Simulation summary

hexagonal MoCoGaC (space group P-6m2, No. 187) was studied in PBEsol, where its volume equals 11.6 Å^3/atom.
tetragonal SrY8Co4 (space group I4/m, No. 87) was studied in r2SCAN, from the optical spectrum, where its ħω_p (Drude) equals 2.03 eV.
A neutral vacant O site (Va_O) (next to 2 Ru) in orthorhombic RuWO5 (space group Pmma, No. 51) (28-atom supercell, referenced to the pure elements) was studied in MS0 (remark: doubtful: it includes the strain energy of another functional's geometry), where its formation enthalpy equals 3.75 eV.
Within r2SCAN, Ca3MgS4 (space group R-3m) is found to have a ρ of 2.62 g/cm³, a ΔE vs. competing phases of 23 meV atom⁻¹ and an E_coh of 4.71 eV atom⁻¹.